{"compound": "Cs2SiH6", "space_group": "Fm-3m", "method": "HSE06+BSE", "binding energy of the lowest direct exciton [eV]": 0.775, "refractive index at 589 nm with excitons": 1.948}